Simulation summary

[r2SCAN] Nb5Sn2V (space group P-4m2): net spin moment = 0.0 μB per atom
[r²SCAN+U] Co2GeO4 (cobalt orthogermanate) (space group R-3m), (11-20)-oriented surface, terminated by a half layer of CoO2 over CoGeO2, from the bulk band edges: surface electron affinity = 3.9 eV
[r²SCAN shifted to the HSE06 gap + spin-orbit coupling] PbInCl3 (space group R-3): long-wavelength refractive index = 2.19, electronic dielectric constant = 4.78, real refractive index (589 nm) = 2.34, Δn (long-wavelength limit) = 0.085, birefringence Δn at 589 nm = 0.151, Abbe coefficient = 7.6
[rVV10] GaIn5S3Se3 (space group P3m1), +2.25% biaxial strain in the (0001) plane (remark: without LO-TO splitting): highest optical phonon frequency at Γ = 252 cm-1
[r2SCAN] MgRhZn (space group Amm2): C_abs/V of a small sphere in water (400–700 nm) = 20 μm²/μm³, C_abs/V of a small sphere in water (700–1350 nm) = 4.8 μm²/μm³
[PBEsol+D3] SiC (silicon carbide) (space group Cmmm), +2.25% shear strain between [010] and [100]: E_strain = 0.220 meV/atom, shear stress = 0.238 GPa
[r²SCAN+rVV10] ML InSe on a TiSe2 electrode: ideal work of separation (unrelaxed) = 0.233 J m⁻², interlayer distance = 3.40 Å, WF of the contact = 5.51 eV, shift of the vacuum level caused by the 2D overlayer = -0.124 eV
[r²SCAN+rVV10] RbPbTbBr6 (space group P-31c): me* = 5.20 m_0
[HSE06 + spin-orbit coupling] AgGaLa2S5 (space group Cmc2_1), electron carriers: Seebeck coefficient at 600 K and a carrier concentration of 1e+18 cm⁻³ = -612 uV/K, Seebeck coefficient at 600 K and a carrier concentration of 1e+19 cm⁻³ = -413 uV/K, Seebeck coefficient at 600 K and a carrier concentration of 1e+20 cm⁻³ = -213 uV/K, Seebeck coefficient at 600 K and a carrier concentration of 1e+21 cm⁻³ = -55 uV/K
[r2SCAN] Cs2Ti5O11 (cesium pentatitanate) (space group C2/m): Pugh's ratio B/G = 2.20, vl = 4.57 km/s, transverse sound velocity = 2.43 km/s, average sound velocity = 2.72 km/s, Debye temperature (ΘD) = 323 K, minimum lattice thermal conductivity = 0.84 W/m-K
[PBEsol] AsBa4Mg2Sb3 (space group Cm) (remark: doubtful): total (electronic + ionic) dielectric constant = 17
[r2SCAN] Be2CoIr (space group Fm-3m): ρ = 11.15 g/cm³, energy relative to competing phases = 40 meV/atom, energy of cohesion = 5.28 eV per atom, DOS(EF) = 0.26 per eV per atom